BiSbTe3 (R3m, No. 160)
functional: r²SCAN+rVV10
electrons per atom (filled shells, Te 5s): 1.9
band centre from the valence band top (filled shells, Te 5s): -11.08 eV
electrons per atom (filled shells, Te 5p): 4.3
band centre from the valence band top (filled shells, Te 5p): -2.57 eV

Ga2Ir2Sr (Fddd, No. 70)
functional: DFT-r2SCAN
electrons per atom (filled shells, Ir 5d): 8.2
band centre from the Fermi level (filled shells, Ir 5d): -2.43 eV
electrons per atom (filled shells, Ga 4s): 1.3
band centre from the Fermi level (filled shells, Ga 4s): -6.80 eV
electrons per atom (filled shells, Ga 4p): 2.3
band centre from the Fermi level (filled shells, Ga 4p): -3.05 eV